Simulation summary

Task: estimate the r2SCAN meta-GGA result for the Co-Cu-Al compound Co2CuAl3 (space group P4/mmm).
Answer: length of lattice vector a 2.825 Å, c 8.861 Å, crystallographic density Dx 6.162 g/cm3, mean nearest-neighbour (NN) spacing 2.464 Å, minimum first-shell distance around Co 2.443 Å and largest Co–ligand distance in the first coordination shell 2.458 Å

Q: What does r2SCAN meta-GGA give for CsH3P2O6 (space group P-1)?
A: The mean force-constant self-term for Cs is 25 N/m, the mean force-constant self-term for H is 152 N/m, the mean force-constant self-term for P is 932 N/m and the mean force-constant self-term for O is 380 N/m.